First-principles data

[r2SCAN+U] K₂O₁₁ScU₃ [C2/c]: net magnetic moment = 0.00 μB/formula unit
[r2SCAN+rVV10] Cl₂Mn [C2/m]: net magnetic moment = 0.00 μB/formula unit
[r2SCAN] CoMn₁₁NP₂₃ [P1]: net magnetic moment = 0.84 μB/formula unit
[r2SCAN] Ho₂InNi [P4/mmm] (remark: 4f moments left out): net magnetic moment = 0.00 μB/formula unit
[r2SCAN] Hf₃N₄ [P2₁/m]: net magnetic moment = 0.00 μB/formula unit
[MS-B86bl] CeFe₂Zn₃ [P6/mmm] (remark: doubtful): net magnetic moment = 0.00 μB/formula unit
[PBE] GdPdRuSi₂ [I4̄m2] (remark: another spin order may be lower): net magnetic moment = 7.12 μB/formula unit
[r2SCAN] Y2AlVO6 [P21/c] (remark: the magnetic order is undecided): net magnetic moment = 2.0 μB/formula unit